DFT results

SrPt2Al (space group R-3m) by HSE06 → DOS near EF (about ±0.2 eV) 0.334 states/eV per atom, Fermi velocity averaged over the Fermi surface 7.141 10⁵ m/s
NbO2 (space group I41/amd), under biaxial strain of +3% in the (001) plane, other dimensions fixed by LDA → DOS near EF (about ±0.2 eV) 0.333 states/eV per atom
Au4AgSb (space group Cmmm) by r²SCAN+SOC → DOS near EF (about ±0.2 eV) 0.310 states/eV per atom
PdAu5 (space group C2/m) by PBEsol → DOS near EF (about ±0.2 eV) 0.333 states/eV per atom
Si5CGe4 (space group I-4m2) by LDA → DOS near EF (about ±0.2 eV) 0.052 states/eV per atom
MnGaSn (space group I4/mmm), (001) surface, 6.1 Å film by LDA → DOS near EF (about ±0.2 eV) 0.982 states/eV per atom, spin polarisation near the Fermi level -17.95 %, maximum site-projected spin moment 2.046 μB
tetragonal CsO2 (space group I4/mmm), +2.4% biaxial strain in the (001) plane by LAK (remark: doubtful: the average over energy may be far from the value at the Fermi level itself, and can even change the other way) → DOS near EF (about ±0.2 eV) 2.301 states/eV per atom
SrPtIn(10-10) surface (space group P-62m), 19.7 Å thin film by LDA → DOS near EF (about ±0.2 eV) 0.542 states/eV per atom
VMo2CrO6 (space group R3), P = 2 GPa by PBEsol → DOS near EF (about ±0.2 eV) 0.447 states/eV per atom
FePd2Ni6 (space group C2/m) by r2SCAN → DOS near EF (about ±0.2 eV) 0.832 states/eV per atom, spin polarisation near the Fermi level -70.09 %, maximum site-projected spin moment 3.201 μB
CsNaCrCl6 (space group P312), at the lattice parameters of CsNaMoCl6 by HSE06 (remark: doubtful: the run may have ended in a false, metastable or unconverged electronic or spin state) → DOS near EF (about ±0.2 eV) 0.569 states/eV per atom, spin polarisation near the Fermi level 99.67 %
WNi2Cu (space group P4/mmm) by HSE12+SOC → DOS near EF (about ±0.2 eV) 0.309 states/eV per atom, Fermi velocity averaged over the Fermi surface 6.920 10⁵ m/s
VSb3Se8 (space group R-3m), two-dimensional crystal, 2 ML by r2SCAN (remark: doubtful) → DOS near EF (about ±0.2 eV) 0.263 states/eV per atom, spin polarisation near the Fermi level 1.47 %
MgNi2Al (space group P4/mmm) by r2SCAN → DOS near EF (about ±0.2 eV) 0.504 states/eV per atom, Fermi velocity averaged over the Fermi surface 4.835 10⁵ m/s
MgRh2NiC (space group P4/mmm), (110) biaxial strain, ε = -2.4% by LAK → DOS near EF (about ±0.2 eV) 0.229 states/eV per atom
double perovskite Ba2CdReO6 by LDA → DOS near EF (about ±0.2 eV) 0.641 states/eV per atom, spin polarisation near the Fermi level 23.99 %, maximum site-projected spin moment 0.235 μB
La2Ag3AuSi4 (space group C222), P = 1.5 GPa by r²SCAN+SOC → DOS near EF (about ±0.2 eV) 0.237 states/eV per atom
La2Co4InGa3 (space group P-4m2), -0.5% uniaxial strain along [001] by r2SCAN → DOS near EF (about ±0.2 eV) 0.609 states/eV per atom, energy relative to the unstrained structure 0.185 meV/atom, longitudinal stress in uniaxial tension (+) or compression (−) -0.648 GPa
ScPd2Ga (space group P4/mmm) by TM → DOS near EF (about ±0.2 eV) 0.501 states/eV per atom, Fermi velocity averaged over the Fermi surface 5.286 10⁵ m/s
HfPd (space group P4/nmm), +1.5% biaxial strain in the (110) plane by PBEsol → DOS near EF (about ±0.2 eV) 0.866 states/eV per atom, energy relative to the unstrained structure 6.629 meV/atom, direction-averaged in-plane stress σip (positive for tension) 4.192 GPa
CrPb (space group P213) by PBEsol (remark: not the ground state) → DOS near EF (about ±0.2 eV) 1.011 states/eV per atom, spin polarisation near the Fermi level -19.18 %, maximum site-projected spin moment 3.281 μB
YNiAuZn (space group R3m), +0.75% biaxial strain in the (0001) plane by PBEsol → DOS near EF (about ±0.2 eV) 0.560 states/eV per atom, Fermi velocity averaged over the Fermi surface 5.339 10⁵ m/s, energy relative to the unstrained structure 1.109 meV/atom, direction-averaged in-plane stress σip (positive for tension) 1.214 GPa
Ta2Co2Al (space group P4/mbm), (001) biaxial strain, ε = +1.5% by MS-B86bl (remark: doubtful: the k-mesh, or the interpolation on it, may be too coarse) → DOS near EF (about ±0.2 eV) 0.663 states/eV per atom
IrCu7 (space group P4/mmm), +3.6% shear deformation between [100] and [001] by r2SCAN → DOS near EF (about ±0.2 eV) 0.418 states/eV per atom, energy relative to the unstrained structure 4.791 meV/atom, shear stress 3.534 GPa